Calculated properties

Crystal  Symmetry  Theory  Remark  Result
CsAu₃Se₂  P-3m1, #164  PBEsol  -  volume of the conventional unit cell 177.4 Å³; number of atoms in the cell 6
Cd₃B₂Si₃C₂  P-6m2, #187  PBE  -  volume of the conventional unit cell 147.1 Å³; number of formula units Z 1; volume per atom 14.71 Å³
Zn2ZrO4  Pbam  PET-MAD-S 1.6 (machine-learned potential)  -  volume of the conventional unit cell 165.1 Å³; number of atoms in the cell 14; volume per atom 11.79 Å³
MgZrCd  P4/nmm, #129  PET-OMat-S (machine-learned potential)  -  volume of the conventional unit cell 132.3 Å³; number of formula units Z 2
AlAs  -  PBEsol, at 300 K with vibrations, on the crystal relaxed again in that  -  volume of the conventional unit cell 183.8 Å³; number of atoms in the cell 8
PbHgSeTe  P3m1, #156  PBE  -  volume of the conventional unit cell (4 atoms) 154.9 Å³
Ta3Ge  I-4  r2SCAN  -  volume of the conventional unit cell 553.0 Å³; number of atoms in the cell 32
HfTa₂C₃  I4/mmm, #139  PBEsol  -  volume of the conventional unit cell 135.8 Å³; number of atoms in the cell 12; volume per atom 11.31 Å³
cubic CdS  F-43m, #216  LAK  -  volume of the conventional unit cell (Z = 4) 213.2 Å³
MgZn3S2Te2  R3m  PBEsol  -  volume of the conventional unit cell (hexagonal axes) 586.5 Å³; number of atoms in the cell 24
TiNb4Mo  F-43m  PET-OMat-S (machine-learned potential)  -  volume of the conventional unit cell (Z = 4) 446.1 Å³
Ta₅W₄Mo  P4/mmm, #123  EAM (force field)  -  volume of the conventional unit cell 167.6 Å³; number of formula units Z 1
ordered In₀.₅Ga₀.₅Te  R3m, #160  PBE+D3(BJ)  -  volume of the conventional unit cell (hexagonal axes) 388.4 Å³; number of atoms in the cell 12
KGd₂CuS₄  Cmcm, #63  r2SCAN  -  volume of the conventional unit cell (Z = 4) 745.9 Å³; volume per atom 23.31 Å³
Ta₃Zr₂NbN₃  Cm, #8  r2SCAN  -  volume of the conventional unit cell 253.9 Å³; number of formula units Z 2
TeO3  R-3c  r2SCAN+rVV10  -  volume of the conventional unit cell (hexagonal axes, 24 atoms) 271.5 Å³
FeSi₂  Fm-3m, #225  TM  -  volume of the conventional unit cell 151.6 Å³; number of atoms in the cell 12
BaSrZn₃O₅  Amm2, #38  vdW-DF3-opt2  -  volume of the conventional unit cell 296.8 Å³; number of formula units Z 2
Pt2Si  P-62m  r2SCAN  -  volume of the conventional unit cell 131.4 Å³; number of atoms in the cell 9
RbNa₂VO₄  I-42m, #121  r2SCAN  -  volume of the conventional unit cell (Z = 2) 250.1 Å³
Ca₃Ag₂Cu  Cmmm, #65  HSE06  -  volume of the conventional unit cell 306.0 Å³; number of atoms in the cell 12
Na₂CO₃  P6₃/mmc, #194  LDA  -  volume of the conventional unit cell (Z = 2) 137.4 Å³
Gd₇Ni₂B₄C₇  I4/mmm, #139  r2SCAN  -  volume of the conventional unit cell 566.0 Å³; number of atoms in the cell 40
BaMg₂P₂O₈  P-3, #147  rSCAN  -  volume of the conventional unit cell 196.9 Å³; number of atoms in the cell 13
FeNi2Pt  I4/mmm  r2SCAN  -  volume of the conventional unit cell (8 atoms) 97.92 Å³
InGaAlSb₃  P3m1, #156  PET-MAD-S 1.6+D3(BJ) (machine-learned potential)  -  volume of the conventional unit cell 183.5 Å³; number of formula units Z 1
LiZrNO  Pmmn  r2SCAN+D3(BJ)  -  volume of the conventional unit cell (8 atoms) 86.04 Å³; volume per atom 10.75 Å³
La2TiFeO6  Fm-3m  PBE  -  volume of the conventional unit cell (Z = 4) 496.2 Å³
KCoSe₂  C2/c, #15  PET-OMat-S (machine-learned potential)  not the ground state  volume of the conventional unit cell 426.0 Å³; number of formula units Z 4
P2Te3  C2/m  PET-MAD-S 1.6+D3(BJ) (machine-learned potential)  -  volume of the conventional unit cell (20 atoms) 538.3 Å³; volume per atom 26.92 Å³
PtCu2Al3  P-3m1  HSE06  -  volume of the conventional unit cell 81.50 Å³; number of atoms in the cell 6
ordered In₀.₇₅Ga₀.₂₅N  I-42m, #121  PBEsol  -  volume of the conventional unit cell 229.9 Å³; number of atoms in the cell 16